Calculated properties

| Formula | Space group | Functional | Result |
|---|---|---|---|
| Nb$_{2}$CSb$_{2}$ | #166 | r²SCAN+rVV10 | quadrupole asymmetry parameter for antimony 0.00; magnitude of the Sb quadrupole coupling constant 485 MHz; highest ν$_{NQR}$(Sb) 146 MHz |
| ThPt$_{3}$Si | #107 | DFT-r2SCAN | quadrupole asymmetry parameter for thorium 0.00; silicon electric field gradient (V$_{zz}$) -2.02 ×10²¹ V/m²; quadrupole asymmetry parameter for silicon 0.00 |